Compound	Space group	Theory	Result
cubic MgKAsO3	No. 198	r2SCAN meta-GGA	unit cell volume (Z = 4) 360.2 Å³; volume per atom 15.01 Å³
La3AsS5Br2	Cc	r²SCAN+rVV10	unit cell volume (Z = 4) 1129 Å³; volume per atom 25.66 Å³
CaPd2Sn	R-3m	HSE06 hybrid DFT	unit cell volume (hexagonal axes, 12 atoms) 256.9 Å³
tetragonal BeCu2GeS4	No. 121	r2SCAN meta-GGA	unit cell volume 274.7 Å³; number of formula units Z 2